r²SCAN gives a self-localized electron in mullite-type Bi2Al4O9 a trapping energy of 0.15 eV, a level below conduction band of 1.18 eV and a distortion energy of 1.03 eV.

HSE gives the (10-11) surface of rhombohedral Ba3Al3P5 (R-3c, No. 167) (Al termination above Al and P, from the bulk band edges) a surface electron affinity of 2.89 eV.

r2SCAN+rVV10 gives glassy (SiO2)0.837(Li2O)0.163 (remark: a learned potential made the glass) a harmonic heat capacity (500 K) of 1.08 J/(g K) and a harmonic heat capacity (600 K) of 1.15 J/(g K).

r²SCAN gives trigonal ZrW3Fe8 (P3m1, No. 156) a mean Bader basin volume (Zr) of 12.8 Å³, a mean Bader basin volume (W) of 17.3 Å³ and a mean Bader basin volume (Fe) of 12.0 Å³.

r2SCAN+U predicts that orthorhombic AgCrVO3F3 (Pnma, No. 62) has a largest atomic moment of 2.37 μB, a magnetisation of 0.00 T and a lead of parallel spins over the best other order of -3.7 meV per magnetic atom.

GGA-PBEsol predicts that the (01-11) surface of trigonal Ni2Be3Si (P-3m1, No. 164) (no spin) has a surface energy of 1.98 J/m2.

r²SCAN gives the (111) surface of η-carbide-type W3Fe3N a surface energy of 2.54 J/m2.

r²SCAN predicts that cubic Ba2MgRuO6 (Fm-3m, No. 225) has a shear modulus of 77.2 GPa, a Young's modulus of 195 GPa, a Poisson ratio of 0.26, a density of 6.30 g/cm³, a hydrostatic bulk modulus of 135 GPa and a universal anisotropy index of 0.23.

r2SCAN+D3(BJ)-ATM gives orthorhombic In3Ga2AlAs6 (Pmm2, No. 25) a formation energy of -0.42 eV/atom.

r2SCAN+SOC gives holes in SrBiO3 (C2/c) (remark: The undoped crystal's own electrons and holes change the coefficient by 10 μV/K or more up to 10¹⁸ per cm³ at 600 K and up to 10¹⁹ at 900 K, and the second set's often at heavier doping and lower temperature too. Those values, of which some even have their sign reversed, hang on the gap, and on giving electrons and holes the same relaxation time. r2SCAN usually makes a gap too narrow. HSE06 gives these bands a gap of 1.29 eV) a Seebeck coefficient at 300 K (doping 1e+18 per cm³) of 675 μV/K, a Seebeck coefficient at 300 K (doping 1e+19 per cm³) of 477 μV/K, a Seebeck coefficient at 300 K (doping 1e+20 per cm³) of 279 μV/K and a Seebeck coefficient at 300 K (doping 1e+21 per cm³) of 87 μV/K.

r²SCAN gives monoclinic NbVWMo3 (P21/m, No. 11) a states at the Fermi level per eV per atom of its element (Nb 4d) of 0.41, a states at the Fermi level per eV per atom of its element (V 3d) of 0.66, a states at the Fermi level per eV per atom of its element (W 5d) of 0.30 and a states at the Fermi level per eV per atom of its element (Mo 4d) of 0.36.

r2SCAN with HSE06 band edges predicts that Mg replacing Er in erbium pyrogermanate (Er2Ge2O7) has a zero phonon line (electron capture at charge 0) of 4.11 eV, a relaxation energy (electron capture at charge 0) of 1.28 eV, a mean phonon energy (electron capture at charge 0) of 59 meV, a lower bound on the Huang Rhys factor (electron capture at charge 0) of 21.9, a classical barrier to nonradiative capture (electron capture at charge 0) of 1.56 eV and an emission peak if radiative (electron capture at charge 0) of 2.83 eV.

r2SCAN+U predicts that monoclinic CuV5O12 (C2, No. 5) has a gap slope with pressure of 6.0 meV/GPa, a calculated gap slope with log volume of -0.43 eV, a calculated least direct gap slope with log volume of -0.10 eV, a log moment slope with log volume of -0.41 and a hydrostatic bulk modulus of 71.0 GPa.

r2SCAN+rVV10 gives SrLa2AlN (P4/mmm) a states at the Fermi level per eV per atom of its element (Sr 4d) of 0.35, a states at the Fermi level per eV per atom of its element (La 5d) of 0.60, a states at the Fermi level per eV per atom of its element (La 4f) of 0.046, a states at the Fermi level per eV per atom of its element (Al 3p) of 0.89 and a states at the Fermi level per eV per atom of its element (N 2p) of 0.030.

r2SCAN with HSE06 band edges predicts that interstitial Na in triclinic K5Na3Mo4O16 (P1, No. 1) (in the growth that favours it most) (remark: further charges may be stable) has a formation energy with Fermi level at valence band top (charge +1) of -3.46 eV and a formation energy with Fermi level at valence band top (charge 0) of 0.54 eV.

r²SCAN predicts that trigonal InGaWO6 (P-31c, No. 163) has an elastic constant (C11) of 333 GPa, an elastic constant (C12) of 157 GPa, an elastic constant (C13) of 120 GPa, an elastic constant (C33) of 223 GPa, an elastic constant (C44) of 70.5 GPa and an elastic constant (C15) of 6.7 GPa.